r2SCAN meta-GGA run on lutetium metaphosphate (LuP3O9) (Cc, monoclinic), T = 300 K finished: heat capacity at constant volume (C_v) = 1.84 MJ/(m³ K)